According to r2SCAN+rVV10, C7H12NO5P (P-1) has a conduction-band density-of-states effective mass of 5.1 m₀, an electron effective density of states (Nc) at 300 K of 2.9e+20 cm^-3, a spacing of the two lowest CBs of 0.04 eV, an effective mass of holes of 7.7 m₀, a mdh* of 9.1 m₀ and an effective density of states in the valence band at 300 K of 6.9e+20 cm^-3.

At the DFT (r2SCAN) level, YSc3Ga2 (Immm) shows a mean atomic volume of 22.9 Å³/atom.